Calculations on orthorhombic ordered Si0.5Ge0.5 (space group Pmma) ((001) biaxial strain, ε = -1.5%) with PET-OMat-S (machine-learned potential) yield an E(ε) − E(0) of 4.251 meV per atom and a mean in-plane stress σ∥ (positive = tensile) of -2.095 GPa.

Calculations on Ni2MnTeO6 (space group R3) with DFT-r2SCAN yield a cell volume per atom of 11 Å3/atom.